Simulation summary

We ran DFT-r2SCAN on a (1 0 5) slab of AcRh2Si2 in I4/mmm, no. 139 and found that its surface energy is 1.3 J/m².
When a (0001) slab of TiNb5B6S6 in P31m, no. 157 is calculated with DFT-r2SCAN, the surface energy is 0.0 J/m².
We ran DFT-PBE on a (0 1 0) slab of ordered Ta0.5Nb0.5As0.5P0.5 in Imm2, no. 44 (6.8 Å thick film) (remark: doubtful: it includes the strain energy of another functional's geometry) and found that its surface energy is 2.4 J/m².
When a (3 3 1) slab of LiNiIn2 in Fm-3m, no. 225 (NM calculation) is calculated with r²SCAN+rVV10, the surface energy is 1.1 J/m².
When the (001) surface of FeB-type TiSi in Pnma (5.0 Å film) is calculated with vdW-DF-C09 (remark: doubtful: it includes the strain energy of another functional's geometry), the surface energy is 2.9 J/m².
When a (0 0 1) slab of CsSc4Ru2Te2 in P4/mmm, no. 123 (terminated at a different atomic plane) is calculated with DFT-PBE, the surface energy is 0.4 J/m².
When the (110) surface of TaP in I41md (5.9 Å film) is calculated with DFT-PBE, the surface energy is 2.3 J/m².
When the (010) surface of PdAuSn8 in C222 (5.8 Å film) is calculated with DFT-r2SCAN, the surface energy is 0.3 J/m².
When a (11-20) slab of AlB2-type ZrB2 (9.4 Å thick film) is calculated with RPBE (remark: doubtful: it includes the strain energy of another functional's geometry), the surface energy is 3.4 J/m².
When the (11-20) surface of Ba2Ag2PBi in P-6m2 (9.4 Å film) is calculated with PBE+D3 (remark: doubtful: it includes the strain energy of another functional's geometry), the surface energy is 0.8 J/m².
We ran SevenNet-0 (machine-learned potential) on a (0 1 0) slab of ordered PdSi0.5Ge0.5 in Pmc21, no. 26 (18.5 Å thick film) and found that its surface energy is 1.2 J/m².
When the (110) surface of La3SnB in Pm-3m is calculated with r²SCAN+rVV10, the surface energy is 1.0 J/m².
When a (0 0 1) slab of Ac3Cu2Ge4 in C2/m, no. 12 is calculated with DFT-r2SCAN, the surface energy is 1.0 J/m².
We ran r²SCAN+rVV10 on a (1 0 1) slab of SrNi2Ge2 in I4/mmm, no. 139 (11.5 Å thick film) (remark: doubtful: it includes the strain energy of another functional's geometry) and found that its surface energy is 1.3 J/m².
When a (1 1 1) slab of LiScRuGe in F-43m, no. 216 is calculated with DFT-r2SCAN, the surface energy is 0.9 J/m².
When the (11-20) surface of WMoN2 in P3m1 (4.2 Å film) is calculated with DFT-r2SCAN (remark: doubtful: it includes the strain energy of another functional's geometry), the surface energy is 2.6 J/m².
We ran MACE-MPA-0 (machine-learned potential) on the (11-20) surface of AgCuAl2 in R3m (8.6 Å film) and found that its surface energy is 0.9 J/m².
When a (0 1 0) slab of PtNiSi2 in Pmc21, no. 26 (5.9 Å thick film) is calculated with DFT-PBEsol (remark: doubtful: it includes the strain energy of another functional's geometry), the surface energy is 2.4 J/m².
When a (0 1 0) slab of SrSnS3 in Pnma, no. 62 (7.7 Å thick film) is calculated with DFT-r2SCAN, the surface energy is 0.5 J/m².
We ran LAK on a (1 1 0) slab of LiI in Fm-3m, no. 225 (10.5 Å thick film) (remark: doubtful: it includes the strain energy of another functional's geometry) and found that its surface energy is 0.2 J/m².
When the (310) surface of ReAl12 in Im-3 is calculated with DFT-r2SCAN, the surface energy is 1.3 J/m².
When a (11-20) slab of InGa2As3 in P3m1, no. 156 (6.2 Å thick film) is calculated with DFT-PBEsol, the surface energy is 0.6 J/m².
When the (100) surface of TaNiB2 in Pnma (no spin) is calculated with DFT-r2SCAN, the surface energy is 3.2 J/m².
When the (100) surface of IrGa3 in P42/mnm (16.2 Å film) is calculated with DFT-PBEsol, the surface energy is 1.6 J/m².
When a (0 0 1) slab of ordered Li2Hg0.25Cd0.75Cl4 in C2/m, no. 12 is calculated with r²SCAN+rVV10, the surface energy is 0.1 J/m².
When a (1 0 0) slab of beta-AlGaO3 in C2/m, no. 12 (17.7 Å thick film) is calculated with PET-MAD-S 1.6+D3(BJ) (machine-learned potential), the surface energy is 1.0 J/m².
When a (1 1 2) slab of BaNiSn3 in I4mm, no. 107 (NM calculation) is calculated with r²SCAN+rVV10, the surface energy is 0.8 J/m².
When a (11-20) slab of BAlAsSb in P3m1, no. 156 (3.8 Å thick film) is calculated with PET-MAD-S 1.6 (machine-learned potential), the surface energy is 0.2 J/m².
We ran DFT-r2SCAN on a (10-10) slab of ordered In0.5Al0.5As in P-3m1, no. 164 (13.3 Å thick film) and found that its surface energy is 0.6 J/m².
When a (0001) slab of LiTh4Sb2Te3 in P-3m1, no. 164 (terminated at a different atomic plane) is calculated with r²SCAN+rVV10, the surface energy is 0.6 J/m².
We ran PET-OMat-S+D3(BJ) (machine-learned potential) on a (1 1 0) slab of cubic HgTe in F-43m, no. 216 (4.7 Å thick film) and found that its surface energy is 0.2 J/m².
When the (110) surface of Ca3Pb in Pm-3m (another cut) is calculated with DFT-PBE, the surface energy is 0.8 J/m².